DFT results

BaAgP (P6_3/mmc, #194), at 300 kelvin by r²SCAN+rVV10 => phonon thermal conductivity 4.3 W/(m·K), isotopically pure lattice thermal conductivity 4.3 W/(m·K), phonon thermal conductivity for a grain size of 100 nm 3.1 W/(m·K), lattice thermal diffusivity (D_lat) 2.8 mm²/s, volumetric specific heat at constant volume 1.55 MJ/(m³ K), specific-heat-weighted anharmonic phonon linewidth in percent of frequency 1.3
ZnScGaO4 (Imma, #74), at 300 kelvin by DFT (r2SCAN) => phononic part of the thermal conductivity for heat flow along the crystallographic a axis 13 W/(m·K), lattice thermal conductivity along [010] 13 W/(m·K), c-axis lattice thermal conductivity 13 W/(m·K)
LaFeAsO (P4/nmm), at 300 K by DFT (r2SCAN) => phonon thermal conductivity 12 W/(m·K), isotopically pure lattice thermal conductivity 12 W/(m·K), phonon thermal conductivity for a grain size of 100 nm 7.1 W/(m·K), lattice thermal diffusivity (D_lat) 5.7 mm²/s, volumetric specific heat at constant volume 2.04 MJ/(m³ K), specific-heat-weighted anharmonic phonon linewidth in percent of frequency 1.1
WMo2O6 (P4_2/mnm, #136), at 600 kelvin by r²SCAN+U => phonon thermal conductivity 12 W/(m·K), isotopically pure lattice thermal conductivity 12 W/(m·K), phonon thermal conductivity for a grain size of 100 nm 7.5 W/(m·K), lattice thermal diffusivity (D_lat) 3.6 mm²/s, volumetric specific heat at constant volume 3.21 MJ/(m³ K), specific-heat-weighted anharmonic phonon linewidth in percent of frequency 2.1
Pb2CdO2Br2 (C2/m, #12), at 300 kelvin by r²SCAN+rVV10 => phonon thermal conductivity 2.2 W/(m·K), isotopically pure lattice thermal conductivity 2.2 W/(m·K), phonon thermal conductivity for a grain size of 100 nm 1.6 W/(m·K), lattice thermal diffusivity (D_lat) 1.3 mm²/s, volumetric specific heat at constant volume 1.67 MJ/(m³ K), specific-heat-weighted anharmonic phonon linewidth in percent of frequency 2.9
SrCuScTe2Se (Cmcm, #63), at 300 kelvin by r²SCAN+rVV10 => phonon thermal conductivity 2.3 W/(m·K), isotopically pure lattice thermal conductivity 2.3 W/(m·K), phonon thermal conductivity for a grain size of 100 nm 1.8 W/(m·K), lattice thermal diffusivity (D_lat) 1.5 mm²/s, volumetric specific heat at constant volume 1.57 MJ/(m³ K), specific-heat-weighted anharmonic phonon linewidth in percent of frequency 2.8
LaHICl (P6_3mc, #186), at 600 kelvin by r²SCAN+rVV10 => phononic part of the thermal conductivity for heat flow along the crystallographic a axis 3.6 W/(m·K), lattice thermal conductivity along [010] 3.6 W/(m·K), c-axis lattice thermal conductivity 0.53 W/(m·K)
monoclinic germanium monoarsenide, at 300 kelvin by r²SCAN+rVV10 => phonon thermal conductivity 14 W/(m·K), isotopically pure lattice thermal conductivity 15 W/(m·K), phonon thermal conductivity for a grain size of 100 nm 6.8 W/(m·K), lattice thermal diffusivity (D_lat) 8.9 mm²/s, volumetric specific heat at constant volume 1.63 MJ/(m³ K), specific-heat-weighted anharmonic phonon linewidth in percent of frequency 0.44
YAgTeSe (Cmm2, #35), at 300 kelvin by r²SCAN+rVV10 => phononic part of the thermal conductivity for heat flow along the crystallographic a axis 1.0 W/(m·K), lattice thermal conductivity along [010] 0.95 W/(m·K), c-axis lattice thermal conductivity 0.90 W/(m·K)
skippenite (Bi2TeSe2), at 600 kelvin by r²SCAN+rVV10 => phononic part of the thermal conductivity for heat flow along the crystallographic a axis 1.1 W/(m·K), lattice thermal conductivity along [010] 1.1 W/(m·K)
lutetium scandium oxide (P6_3cm, #185), at 300 kelvin by DFT (r2SCAN) => phononic part of the thermal conductivity for heat flow along the crystallographic a axis 9.7 W/(m·K), lattice thermal conductivity along [010] 9.7 W/(m·K), c-axis lattice thermal conductivity 8.7 W/(m·K); vs expt.: LuScO3 (cubic sesquioxide, Ia-3): thermal conductivity 3.9 W/(m K) (single crystal, undoped)
Ba2CaBi2 (Cmc2_1, #36), at 300 kelvin by r²SCAN+rVV10 => phononic part of the thermal conductivity for heat flow along the crystallographic a axis 1.3 W/(m·K), lattice thermal conductivity along [010] 0.87 W/(m·K), c-axis lattice thermal conductivity 0.98 W/(m·K)